Computed values

Ba$_{3}$Bi$_{2}$O$_{8}$ [R$\bar{3}$m] was studied in r2SCAN+rVV10, where its ΔE$_{f}$ equals -1.98 eV per atom.

Within r2SCAN with HSE06 band edges, a fluorine-for-sulfur substitution in argyrodite Ag$_{8}$GeS$_{6}$ (Wyck. 4a, frac. coords. 0.24 0.73 0.11, most defect-favoring growth limit) is found to have a defect formation energy of the +1 charge state for E$_{F}$ at the valence band edge of -0.37 eV, a defect formation energy of the 0 charge state for E$_{F}$ at the valence band edge of 1.16 eV and a defect formation energy of the -1 charge state for E$_{F}$ at the valence band edge of 2.87 eV.

The (331) face of rocksalt GaP [Fm$\bar{3}$m] was studied in DFT (r2SCAN) (remark: perhaps lowered by a distortion), where its γ$_{surf}$ equals 0.24 J m⁻². Measurements on GaP (zinc-blende, F-43m) find a surface energy of 1.9 J/m² ((110) face).

Fr$_{2}$MnI$_{2}$Cl$_{4}$ [I4/mmm] (+1% (001) biaxial strain, out-of-plane dimension fixed) was studied in optB88-vdW+U, where its largest local magnetic moment (spin contribution) equals 3.815 μB.

SbPO4 [Cmcm] was studied in DFT (r2SCAN), where its electron effective mass along the c axis equals 0.45 mₑ, its m$_{e}$* along a equals 1.4 mₑ and its electron effective mass m$_{e}$* along the b direction equals 5.5 mₑ.

CsBaCrCl$_{6}$ [P312] was studied in r2SCAN+U+rVV10, where its Bader partial charge averaged over Cs sites equals 0.89 e, its Bader partial charge averaged over Ba sites equals 1.62 e, its Bader partial charge averaged over Cr sites equals 1.68 e and its Bader partial charge averaged over Cl sites equals -0.70 e.

Within r2SCAN+rVV10, a randomly substituted solid solution of Pb$_{x}$La$_{1-x}$Te (x = 0.5) [Fm$\bar{3}$m] (remark: The cell didn't keep the structure that is given, since its atoms moved up to 1.4 Å from their sites, so its values are those of a distorted form) is found to have an avg. interatomic distance for bonded Pb–Te pairs of 3.39 Å and an avg. interatomic distance for bonded La–Te pairs of 3.31 Å.

Mg$_{3}$HgS$_{2}$Se$_{2}$ [R3m] was studied in DFT (r2SCAN), where its softest optical mode frequency at q = 0 (negative if unstable) equals 27.70 1/cm.

ZnRh$_{2}$O$_{4}$ (111) covered by Ti (10$\bar{1}$1) was studied in r2SCAN+rVV10, where its minimum atom–atom distance between film and substrate equals 1.85 Å and its interfacial dipole energy equals 0.371 eV.

I4/mmm ZrH2(101) on Ia-3 Dy2O3(110) was studied in r2SCAN+rVV10, where its minimum atom–atom distance between film and substrate equals 2.11 Å and its interfacial dipole energy equals 1.90 eV.

CsNa2CrH6 [Pnnm] was studied in DFT (r2SCAN), where its density of states effective mass for electrons equals 0.76 mₑ, its CB effective density of states at room temperature equals 1.7e+19 cm⁻³, its gap to the next-higher conduction band in the same spin channel equals 0.13 eV, its hole DOS effective mass equals 36 mₑ, its effective DOS N$_{v}$ (T = 300 K) equals 5.4e+21 cm⁻³ and its energy offset ΔE to the next same-spin valence band equals 0.00 eV.

Rb3Pa3TiS8 [R-3m] was studied in r2SCAN+rVV10, where its minimum Ti–S interatomic distance equals 2.62 Å, its minimum Pa–S interatomic distance equals 2.74 Å and its minimum Rb–S interatomic distance equals 3.26 Å.